KLiBaF4 (Cmcm) by HSE06 => computed Eg 8.9 eV
KAuO2 (potassium aurate) (Cmcm) by PBEsol+D3(BJ) => computed smallest direct gap 1.905 eV